Simulation summary

- TaMo3S8 [Pmm2]: GFN1-xTB (tight binding) (remark: doubtful: it relaxed to a cell whose proportions differ from the given one's by over 8%) volume of the conventional unit cell 208.8 Å³, number of atoms in the cell 12
- Ti₂MoRu intermetallic [P2/m]: DFT (PBEsol) conventional cell volume 59.13 Å³, number of formula units Z 1
- MgHfAu₂ intermetallic [Fm3̄m]: r2SCAN+rVV10 unit cell volume 290.5 Å³, number of formula units Z 4
- LiV₂F₆ (lithium vanadium fluoride) [P3̄1c]: r2SCAN+rVV10 unit cell volume 192.1 Å³, number of atoms in the cell 18, volume per atom 10.67 Å³